DFT results

According to r²SCAN, CaMgPt2P2 in Pmc21 has a distance between the nearest platinum and phosphorus atoms of 2.29 Å, a distance between the nearest magnesium and phosphorus atoms of 2.87 Å and a distance between the nearest calcium and phosphorus atoms of 2.91 Å.

According to r2SCAN+rVV10, Sr2Sn2AsP in P4mm has a heat of formation of -0.90 eV/atom.

At the r²SCAN level, LuAgMg<sub>4</sub>S<sub>6</sub> in No. 70 shows a ρ of 4.25 g/cm³, a signed distance to the hull of all other phases (positive above) of 31 meV per atom and a crystal binding energy relative to isolated atoms of 4.23 eV/atom.

At the HSE level, the (P<sub>Se</sub> + V<sub>Se</sub>) complex in 2H-WSe<sub>2</sub> in No. 194 shows a binding energy E<sub>b</sub> for Fermi energy at the valence band edge (isolated defects minus complex) of 0.14 eV, a binding energy E<sub>b</sub> for Fermi energy at mid-gap (isolated defects minus complex) of 0.02 eV and a binding energy E<sub>b</sub> for neutral defects (isolated defects minus complex) of 0.14 eV.

According to PBEsol+DMFT at 600 K with a fixed double counting, paramagnetic, TiV<sub>4</sub>CrGa<sub>2</sub> in No. 132 (double counting: fixed, bands: pbesol, kelvin: 600) has a charge gap of the paramagnetic DMFT solution of 0.0 eV, a mass renormalisation factor within DMFT of 1.50, a DMFT Sommerfeld coefficient C<sub>el</sub>/T per formula unit of 48.8 mJ/(mol K²), a maximum persistent local moment μ<sub>loc</sub> (one Cartesian component, paramagnetic DMFT) of 1.03 μ_B and a largest single-axis instantaneous local moment from dynamical mean-field theory of 2.35 μ_B.

At the r²SCAN level, FeCoSi4 in Cmce shows a heat of formation of -0.28 eV/atom.

At the r²SCAN level, MnCuAuGa in No. 216 shows a plasma frequency of 6.95 eV, an RMS Fermi velocity of 8.99 ×10⁵ m/s, a ρ<sub>0</sub> × λ of 9.98 ×10⁻¹⁶ Ω m² and a spin polarization of the current of 49 %.

According to r²SCAN, Ce<sub>3</sub>Tl<sub>5</sub> in No. 63 has a ρλ along the worst axis of 37.0 ×10⁻¹⁶ Ω m².

According to r2SCAN+SOC, a (001)-oriented BaCaPt surface in No. 129 (film 16.1 angstroms in thickness) has a WF of 2.53 eV.

According to r2SCAN+rVV10, In7Te10 in R32 has a root mean square atomic displacement (In, ∥ c, 298 K) of 0.133 Å, an In RMS displacement ⊥ c at 298 K of 0.141 Å, a root mean square atomic displacement (Te, ∥ c, 298 K) of 0.153 Å and a Te RMS displacement ⊥ c at 298 K of 0.143 Å.

According to r²SCAN, Pt<sub>2</sub>Te in No. 194 has a volume of 19.6 Å³ per atom.

At the r2SCAN+rVV10 level, UTl₂S₃ in P2₁/m shows a net magnetization of 0.00 μB per atom.

According to r²SCAN, Ba<sub>3</sub>Ag<sub>4</sub>Au<sub>4</sub> in No. 71 has a spectral width of the hyperbolic regime of 0.00 eV and a mean imaginary part of the interband dielectric function from 800 to 2500 nm of 31.

According to r²SCAN, Zr2Ir3Al in P63/mmc has an elastic constant C<sub>11</sub> of 409 GPa, an elastic constant C<sub>12</sub> of 126 GPa, an elastic constant C<sub>13</sub> of 137 GPa, an elastic constant C<sub>33</sub> of 361 GPa and an elastic constant C<sub>44</sub> of 39.8 GPa.

According to r²SCAN, La<sub>3</sub>Ni<sub>4</sub>In<sub>2</sub> in No. 12 has a bulk modulus K of 78 GPa.

At the r2SCAN+rVV10 shifted to the HSE06 gap level, FrAlP2S7 in C2 shows an energy at which direct absorption first reaches 1 per micrometre of 3.84 eV, a calculated energy difference ΔE (absorption onset minus band gap) of 0.15 eV, an energy at which direct absorption first reaches 10 per micrometre of 4.05 eV, a direct-transition absorption coefficient α(589 nm) of 0.00 per μm and an ideal solar conversion efficiency of a 0.5 micron thick PV cell without phonon-assisted absorption of 0.3 %.